Task: estimate the r2SCAN+rVV10 result for Cs2CuSc3Se6 in P321.
Answer: K0 28 GPa